formula, space group, method, N(EF) [per eV per atom]
Ag2CuSiSe4, I-4, r2SCAN, 0.98
Zr4Zn2S, C2/m, r2SCAN, 0.87
SnRhRuMn, F-43m, r2SCAN, 0.52
AgBa2S2I2, I4/mmm, r²SCAN+rVV10, 0.11
Pd2RhSb4, C2/m, r2SCAN, 0.37
Ru7Ca2B8, P4_2/m, r2SCAN, 0.29
Cu2Ba, P6/mmm, r2SCAN, 0.44
Zr2Cr3Ir, Cmcm, r2SCAN, 0.76